Simulation summary

According to GGA-PBE, PrRu2Ga2B [P4/mmm] (remark: 4f moments left out) has a net spin moment of 0.0 μB/atom.